DFT results

We ran r²SCAN on La2Ni3ZnSi4 (P-4m2) and found that its red-green coordinate a* minus yellow-blue coordinate b* is 1.4.